{"formula": "Zn3NiO4", "sg": "Cmmm, No. 65", "xc": "rigid-ion Morse (force field)", "remark": "not the ground state", "conventional cell volume [Å³]": 145.4, "number of atoms in the cell": 16, "volume per atom [Å³]": 9.088}
{"formula": "RbKBaSnI6", "sg": "R3, No. 146", "xc": "GGA-PBEsol", "volume of the conventional unit cell (hexagonal axes, 30 atoms) [Å³]": 1443}
{"formula": "SrTiF6 (strontium hexafluorotitanate)", "sg": "R-3, No. 148", "xc": "r²SCAN+rVV10", "cell volume (hexagonal axes) [Å³]": 359.8, "number of atoms in the cell": 24}
{"formula": "Co3Al4", "sg": "Cm, No. 8", "xc": "GGA-PBE", "unit cell volume (Z = 2) [Å³]": 183.0}
{"formula": "PbSnS2", "sg": "R-3m, No. 166", "xc": "PET-OMat-S (machine-learned potential)", "unit cell volume (hexagonal axes) [Å³]": 312.0, "number of atoms in the cell": 12}
{"formula": "HfCoAs", "sg": "Pnma, No. 62", "xc": "GGA-PBEsol", "unit-cell volume (12 atoms) [Å³]": 172.9}
{"formula": "SnS3", "sg": "P4/mmm, No. 123", "xc": "LAK", "volume of the unit cell (4 atoms) [Å³]": 87.13, "volume per atom [Å³]": 21.78}
{"formula": "rock-salt RbH", "sg": "Fm-3m", "xc": "PBE+D3", "volume of the unit cell (Z = 4) [Å³]": 209.4}